Computed values

[DFT (PBEsol)] Zn3HgSe4 in Fmm2, Aem2-ordered: E − E(Pmm2 ordering) = -2.873 meV per atom